MgPd14Bi in P4/mmm by r2SCAN meta-GGA -> electronic density of states N(EF) with SO coupling 1.09 per eV per atom
TaRh6Pt5 in Cmmm by r2SCAN meta-GGA -> electronic density of states N(EF) with SO coupling 1.06 per eV per atom, E_coh with spin-orbit coupling 5.68 eV per atom
HfRhCu2 in I4/mmm by r2SCAN meta-GGA -> electronic density of states N(EF) with SO coupling 0.31 per eV per atom, E_coh with spin-orbit coupling 5.25 eV per atom
GdTe2 in P4/nmm by r2SCAN+rVV10 -> electronic density of states N(EF) with SO coupling 0.21 per eV per atom
Ir4PtIn5 in P4/mmm by r2SCAN meta-GGA -> electronic density of states N(EF) with SO coupling 0.30 per eV per atom
La4Bi2SbAs in P2/m by r2SCAN+rVV10 -> electronic density of states N(EF) with SO coupling 0.12 per eV per atom
La5IrGe2N in Cmc2_1 by r2SCAN meta-GGA -> electronic density of states N(EF) with SO coupling 0.60 per eV per atom
Hf2TiRh5 in Pbam by r2SCAN meta-GGA -> electronic density of states N(EF) with SO coupling 0.47 per eV per atom, E_coh with spin-orbit coupling 6.31 eV per atom
CrPd6Au in P4/mmm by r2SCAN meta-GGA -> electronic density of states N(EF) with SO coupling 1.24 per eV per atom
BaNi2Ir in R-3m by r2SCAN meta-GGA -> electronic density of states N(EF) with SO coupling 1.17 per eV per atom
SrMnHf2N4 in Cmcm by r2SCAN meta-GGA -> electronic density of states N(EF) with SO coupling 0.09 per eV per atom
Pd4Pt2Sn in C2/m by r2SCAN meta-GGA -> electronic density of states N(EF) with SO coupling 0.59 per eV per atom
Hf6Rh5Pd in Immm by r2SCAN meta-GGA -> electronic density of states N(EF) with SO coupling 0.66 per eV per atom
Cu2Ag3Au3 in Immm by r2SCAN meta-GGA -> electronic density of states N(EF) with SO coupling 0.27 per eV per atom
Y3PtAl5 in P-62m by r2SCAN meta-GGA -> electronic density of states N(EF) with SO coupling 0.27 per eV per atom, E_coh with spin-orbit coupling 4.73 eV per atom
Hf2PtSi2 in P4/mbm by r2SCAN meta-GGA -> electronic density of states N(EF) with SO coupling 0.44 per eV per atom, E_coh with spin-orbit coupling 6.28 eV per atom